First-principles data

Calculations on KCr₂Te₄ in P2₁/m, no. 11 with r²SCAN+rVV10 yield a shear elastic modulus of 13 GPa and a Young's modulus of 33 GPa.